Computed values

zircon-type YCrO4; r2SCAN+D4; Cr spin magnetic moment m_s: 0.80 Bohr magnetons
CrF2 (space group No. 14); r2SCAN+D4; Cr spin magnetic moment m_s: 3.09 Bohr magnetons [experiment: ordered moment 3.96 μB (for Cr, 4.2 K)]